First-principles data

r2SCAN with HSE06 band edges gives V_O in ClNa3O (Pm-3m, no. 221) (remark: further charges may be stable) a transition level above valence band (+2/+1) of 1.84 eV, a transition level below conduction band (+2/+1) of 1.74 eV, a transition level above valence band (+1/0) of 2.78 eV and a transition level below conduction band (+1/0) of 0.80 eV.
r2SCAN with HSE06 band edges gives Sb on Te's site in Be5Te3Se2 (I-4m2) (site 2c at 0 0.5 0.25) (remark: further charges may be stable) a transition level above valence band (0/-1) of 0.85 eV and a transition level below conduction band (0/-1) of 1.81 eV.
HSE06 predicts that C_N in Mg4N4Zr (P-1, no. 2) (atomic position 2i: 0.5, 0.8, 0.9) has a transition level above valence band (+1/0) of 0.57 eV, a transition level below conduction band (+1/0) of 1.84 eV, a transition level above valence band (0/-1) of 1.17 eV and a transition level below conduction band (0/-1) of 1.23 eV.
HSE06 gives V_B in BLi3O3 (P2_1/c, no. 14) (remark: further charges may be stable) a transition level above valence band (+2/+1) of 0.29 eV, a transition level below conduction band (+2/+1) of 6.98 eV, a transition level above valence band (+1/0) of 2.42 eV, a transition level below conduction band (+1/0) of 4.85 eV, a transition level above valence band (0/-1) of 2.57 eV and a transition level below conduction band (0/-1) of 4.70 eV.
HSE06 gives C_As in ordered In0.5Al0.5As (R3m, no. 160) (site 3a: 0 0 0.62) a transition level above valence band (0/-1) of 0.04 eV and a transition level below conduction band (0/-1) of 1.34 eV.
DD-RSH-CAM gives C_O in monoclinic HfO2 (on the 4e position, fractional coordinates 0.43, 0.17, 0.66) a transition level above valence band (+4/+3) of 3.12 eV, a transition level below conduction band (+4/+3) of 3.75 eV, a transition level above valence band (-1/-2) of 4.30 eV and a transition level below conduction band (-1/-2) of 2.57 eV.
DD-RSH-CAM predicts that V_O in Ba2CaO6W (I4/m, no. 87) (on the 4e position, fractional coordinates 0, 0, 0.27) (remark: further charges may be stable) has a transition level above valence band (+2/+1) of 4.53 eV, a transition level below conduction band (+2/+1) of 1.05 eV and a transition level above valence band (+1/0) of 4.86 eV.
DD-RSH-CAM gives a vanadium-on-lanthanum antisite defect in LaO4V (P2_1/c, no. 14) a transition level above valence band (+3/+2) of 1.24 eV and a transition level below conduction band (+3/+2) of 5.45 eV.
HSE06 predicts that the Si_Ge–Hf_Ge complex in α-quartz GeO2 (P3_121, no. 152) has a transition level above valence band (+1/0) of 0.15 eV and a transition level below conduction band (+1/0) of 5.32 eV.
r2SCAN with HSE06 band edges predicts that Li_Zn in AlInO4Zn (Cmcm, no. 63) (remark: further charges may be stable) has a transition level above valence band (0/-1) of 1.31 eV and a transition level below conduction band (0/-1) of 2.02 eV.
HSE06 gives Ba_i in BaSc2Te4 (Pnma, no. 62) (remark: further charges may be stable) a transition level above valence band (+2/+1) of 0.95 eV, a transition level below conduction band (+2/+1) of 0.09 eV, a transition level above valence band (+1/0) of 1.02 eV and a transition level below conduction band (+1/0) of 0.02 eV.
HSE06 gives Cl on O's site in alpha-TeO2 (P41212) a transition level above valence band (+1/-1) of 3.08 eV and a transition level below conduction band (+1/-1) of 1.07 eV.
r2SCAN with HSE06 band edges gives V_S in AgGaS5Zn3 (P1, no. 1) (site 1a: 0.1 0.13 0.4) (remark: further charges may be stable) a transition level above valence band (+2/0) of 0.99 eV, a transition level below conduction band (+2/0) of 1.86 eV, a transition level above valence band (0/-2) of 2.54 eV and a transition level below conduction band (0/-2) of 0.31 eV.
HSE06 gives the Ga_Mg–Al_Mg complex in MgO a transition level above valence band (+2/0) of 5.29 eV and a transition level below conduction band (+2/0) of 1.25 eV.
r2SCAN with HSE06 band edges gives interstitial H in Y2Si2O7 (P21/m) a transition level above valence band (+1/-1) of 4.12 eV and a transition level below conduction band (+1/-1) of 2.95 eV.
r2SCAN with HSE06 band edges predicts that V_Si in LiN3Si2 (Cmc2_1, no. 36) has a transition level above valence band (-3/-4) of 4.07 eV and a transition level below conduction band (-3/-4) of 2.43 eV.